Within PET-OMat-S (machine-learned potential), Sc2Fe17C3 (space group R-3m) is found to have a cell volume (hexagonal axes, 66 atoms) of 778.1 Å³. NbMnPd4 (space group #12) was studied in r²SCAN, where its cell volume (Z = 2) equals 182.9 Å³. HfAg5 (space group #123) was studied in mBEEF, where its cell volume equals 107.6 Å³ and its number of atoms in the cell equals 6. Within PBE+U, KLi6VO6 (space group #166) is found to have a cell volume (hexagonal axes, 42 atoms) of 407.4 Å³. Within r²SCAN+rVV10, 1T-ZrSe2 (space group P-3m1) is found to have a cell volume of 76.83 Å³, a number of atoms in the cell of 3 and a volume per atom of 25.61 Å³. CsGaSe2 (space group #5) was studied in LDA (remark: doubtful), where its cell volume (Z = 4) equals 548.8 Å³ and its volume per atom equals 34.30 Å³. Within HSE06, Ba6Mn2PdTe3O18 (space group #164) is found to have a cell volume (Z = 1) of 418.5 Å³. Al3InGa2As2P4 (space group #5) was studied in GFN1-xTB (tight binding), where its cell volume equals 539.6 Å³ and its number of atoms in the cell equals 24.